Simulation summary

* GaNiAgSc in F-43m: PBEsol+DMFT Sommerfeld coefficient γ 6.660 mJ/(mol K²)
* Al$_{5}$Bi$_{3}$O$_{12}$ in Ia-3d: r2SCAN, quasi-harmonic to first order, at constant pressure, with the electrons' part, if any C$_{p}$(300 K) from r2SCAN 376 J/(mol K)
* covellite CuS in P6$_{3}$/mmc: DFT-r2SCAN E$_{hull}$ 8 meV per atom, crystal binding energy relative to isolated atoms 3.71 eV atom⁻¹, total DOS at the Fermi energy 0.28 per eV per atom, unrenormalized Sommerfeld coefficient γ$_{0}$ 1.32 mJ/(mol K²), volumetric mass density 4.73 g/cm³; vs observed: cohesive energy 670.2 kJ/mol (298.15 K, atomisation enthalpy at 298 K), density 4.7 g/cm³ (covellite, specific gravity of mineral)
* Cu$_{3}$PtPd$_{4}$ in Immm: DFT-r2SCAN E$_{hull}$ 51 meV per atom, crystal binding energy relative to isolated atoms 4.28 eV atom⁻¹, total DOS at the Fermi energy 0.79 per eV per atom, unrenormalized Sommerfeld coefficient γ$_{0}$ 14.80 mJ/(mol K²), volumetric mass density 12.25 g/cm³, formation enthalpy with spin-orbit coupling -0.060 eV atom⁻¹
* CrTe$_{5}$ in P2/m: r2SCAN+rVV10 E$_{hull}$ 50 meV per atom, crystal binding energy relative to isolated atoms 2.85 eV atom⁻¹, total DOS at the Fermi energy 0.22 per eV per atom, unrenormalized Sommerfeld coefficient γ$_{0}$ 3.12 mJ/(mol K²), volumetric mass density 6.54 g/cm³, formation enthalpy with spin-orbit coupling -0.139 eV atom⁻¹
* Ga$_{2}$In$_{5}$Mg$_{5}$ in C2/m: DFT-r2SCAN E$_{hull}$ 62 meV per atom, crystal binding energy relative to isolated atoms 2.26 eV atom⁻¹, total DOS at the Fermi energy 0.38 per eV per atom, unrenormalized Sommerfeld coefficient γ$_{0}$ 10.7 mJ/(mol K²), volumetric mass density 5.24 g/cm³
* Zn$_{3}$PtNi$_{2}$Zr$_{3}$ in P-62m: DFT-r2SCAN E$_{hull}$ 26 meV per atom, crystal binding energy relative to isolated atoms 4.63 eV atom⁻¹, total DOS at the Fermi energy 0.62 per eV per atom, unrenormalized Sommerfeld coefficient γ$_{0}$ 13.05 mJ/(mol K²), volumetric mass density 8.96 g/cm³, formation enthalpy with spin-orbit coupling -0.575 eV atom⁻¹
* Bi$_{2}$Sr$_{2}$O$_{5}$ in P2$_{1}$/m: DFT-r2SCAN phonon entropy at 50 K 32.4 J/(mol K), phonon entropy at 100 K 90.0 J/(mol K), phonon entropy at 200 K 187.2 J/(mol K), phonon entropy at 298 K 259.2 J/(mol K), phonon entropy at 600 K 402.3 J/(mol K), phonon entropy at 1000 K 513.9 J/(mol K); vs observed: Bi2Sr2O5 (phase not stated): standard entropy 261.2 J/(mol K) (298.15 K, low-temperature heat capacity)
* SnFe$_{8}$Hf$_{3}$ in R3m: DFT-r2SCAN E$_{hull}$ 0.0 meV per atom, crystal binding energy relative to isolated atoms 5.17 eV atom⁻¹, total DOS at the Fermi energy 0.38 per eV per atom, unrenormalized Sommerfeld coefficient γ$_{0}$ 10.7 mJ/(mol K²), volumetric mass density 10.55 g/cm³, formation enthalpy with spin-orbit coupling -0.204 eV atom⁻¹
* ordered Ga$_{0.25}$Al$_{0.75}$P in P-43m: DFT-r2SCAN mean atomic volume V$_{at}$ (T = 300 K) 20.63 Å^3/atom, ρ(300 K) 2.76 g/cm³, bulk modulus K$_{0}$ in the static approximation 90 GPa, bulk modulus at 0 K 88 GPa, bulk modulus at 300 K 88 GPa, heat capacity at constant pressure (T = 300 K) 41.8 J/(mol K)
* Sr2IrCuGa4 in Amm2: DFT-r2SCAN E$_{hull}$ 42 meV per atom, crystal binding energy relative to isolated atoms 3.75 eV atom⁻¹, total DOS at the Fermi energy 0.45 per eV per atom, unrenormalized Sommerfeld coefficient γ$_{0}$ 8.56 mJ/(mol K²), volumetric mass density 7.00 g/cm³, formation enthalpy with spin-orbit coupling -0.502 eV atom⁻¹
* TaIrO$_{4}$ in I4$_{1}$md: DFT-r2SCAN phonon entropy at 50 K 7.2 J/(mol K), phonon entropy at 100 K 27.6 J/(mol K), phonon entropy at 200 K 72.0 J/(mol K), phonon entropy at 298 K 111.0 J/(mol K), phonon entropy at 600 K 198.6 J/(mol K), phonon entropy at 1000 K 270.6 J/(mol K)